r²SCAN gives the magnesium iridium germanide MgIr2Ge2 (P4/nmm, #129) an unscreened plasma energy of the conduction electrons of 4.36 eV, a lowest of the three principal unscreened plasma energies of 3.18 eV, a lowest-energy plasmon of 19.15 eV, a −ε_1/ε_2 at 633 nm of 0.13, a solar absorptance α_s (opaque) of 42 % and a luminous transmittance T_lum for a 10 nm thin film of 23 %. r²SCAN gives Pd2AgTl (P4/mmm) an unscreened plasma energy of the conduction electrons of 3.95 eV, a lowest of the three principal unscreened plasma energies of 3.51 eV, a −ε_1/ε_2 at 633 nm of 0.38, a solar absorptance α_s (opaque) of 34 %, a luminous transmittance T_lum for a 10 nm thin film of 25 % and a width of the hyperbolic region of 0.00 eV.